Q: What does DFT (r2SCAN) give for Pd3Ir [C2/c]?
A: The volume of the unit cell (Z = 4) is 235.6 Å³.

Q: What does DFT (r2SCAN) give for BaCu2S2 [Pnma]?
A: The volume of the unit cell (20 atoms) is 385.2 Å³ and the volume per atom is 19.26 Å³.